DFT results

Formula	Space group	Theory	Result
RhSi₅C₄	P-4m2	PBE	mass per unit volume 4.34 g/cc; formation energy with respect to competing phases 257 meV per atom; cohesive energy 6.07 eV per atom; total density of states (TDOS) at EF 0.43 per eV per atom
LaY₂Al₄	Immm	r2SCAN	E_f -0.48 eV per atom
K₂PtS₂	Immm	r2SCAN+rVV10	E_f -1.13 eV per atom
Tl₃SrBr₅	P4₁	HSE06	calculated lowest direct bandgap 3.92 eV; bandgap calculated with spin–orbit coupling (SOC) 3.67 eV